Simulation summary

According to PET-MAD, harmonic, at constant volume, on a structure that the potential relaxed and DFT didn't, Zn3InN3 [R3m] has a harmonic heat capacity at 298 K by a learned potential of 142.8 J/(mol K). According to r2SCAN meta-GGA, CaMgSn [P-62m] has a hull distance of 0.0 meV/atom, an energy of cohesion of 3.00 eV/atom, a density of states at the Fermi level of 0.005 per eV per atom, a bare Sommerfeld coefficient of 0.036 mJ/(mol K²), a theoretical density of 3.79 g cm⁻³ and a heat of formation with spin-orbit effects included of -0.650 eV/atom. At the r²SCAN+rVV10 level, K2U2PuTe6 [C2/m] shows a hull distance of 32 meV/atom, an energy of cohesion of 4.20 eV/atom, a density of states at the Fermi level of 0.38 per eV per atom, a bare Sommerfeld coefficient of 9.9 mJ/(mol K²), a theoretical density of 6.08 g cm⁻³ and a heat of formation with spin-orbit effects included of -1.218 eV/atom. According to DFT (PBEsol), HfThSi2O8 [I-4m2] has a relative permittivity εr (electronic contribution, averaged over directions) of 3.887, an average linear thermal expansion coefficient at 300 K of 2.728 ppm/°C, an average Grüneisen parameter at 300 K of 0.661, a constant-pressure heat capacity (Cp) at 300 K of 209.0 J/(mol K), an absolute entropy at 298.15 K of 204.1 J/(mol K) and a static refractive index n(0) averaged over directions of 1.972. At the PET-MAD, harmonic, at constant volume, on a structure that the potential relaxed and DFT didn't level, PdAgGa2 [C2/m] shows a harmonic heat capacity at 298 K by a learned potential of 96.4 J/(mol K). According to r2SCAN meta-GGA, InGa2Al2 [C2/m] has a hull distance of 67 meV/atom, an energy of cohesion of 2.98 eV/atom, a density of states at the Fermi level of 0.32 per eV per atom, a bare Sommerfeld coefficient of 3.80 mJ/(mol K²) and a theoretical density of 5.12 g cm⁻³. According to r2SCAN meta-GGA, PtAg6Au5 [Immm] has a hull distance of 5 meV/atom, an energy of cohesion of 3.41 eV/atom, a density of states at the Fermi level of 0.23 per eV per atom, a bare Sommerfeld coefficient of 6.5 mJ/(mol K²), a theoretical density of 14.78 g cm⁻³ and a heat of formation with spin-orbit effects included of -0.070 eV/atom. According to r2SCAN meta-GGA, Ce2Rh3Be [R-3m] has a hull distance of 0.0 meV/atom, an energy of cohesion of 5.44 eV/atom, a density of states at the Fermi level of 0.76 per eV per atom, a bare Sommerfeld coefficient of 10.74 mJ/(mol K²) and a theoretical density of 9.79 g cm⁻³. At the r²SCAN+rVV10 level, C2H3O3PPb [R-3] shows a vibrational entropy S_vib at T = 50 K of 26 J/(mol K), a vibrational entropy S_vib at T = 100 K of 65 J/(mol K), a vibrational entropy S_vib at T = 200 K of 127 J/(mol K), a vibrational entropy S_vib at T = 298 K of 175 J/(mol K), a vibrational entropy S_vib at T = 600 K of 287 J/(mol K) and a vibrational entropy S_vib at T = 1000 K of 388 J/(mol K). At the r2SCAN meta-GGA level, Ca2YbCu2O4Cl2 [I4/mmm] shows a hull distance of 68 meV/atom, an energy of cohesion of 4.82 eV/atom, a density of states at the Fermi level of 0.59 per eV per atom, a bare Sommerfeld coefficient of 15.3 mJ/(mol K²), a theoretical density of 5.41 g cm⁻³ and a heat of formation with spin-orbit effects included of -2.285 eV/atom. According to r²SCAN+U, GaWMoO6 [Pc] has a heat capacity at 50 K and constant volume of 18.0 J/(mol K), a heat capacity at 100 K and constant volume of 60.3 J/(mol K), a heat capacity at 200 K and constant volume of 128.7 J/(mol K), a heat capacity at 298 K and constant volume of 166.5 J/(mol K), a heat capacity at 600 K and constant volume of 206.1 J/(mol K) and a heat capacity at 1000 K and constant volume of 217.8 J/(mol K). According to PBEsol+DMFT, the (100) surface of HfCo4As2 [P42/mnm] (10.4 Å film) has an electronic specific-heat coefficient γ of 67.970 mJ/(mol K²).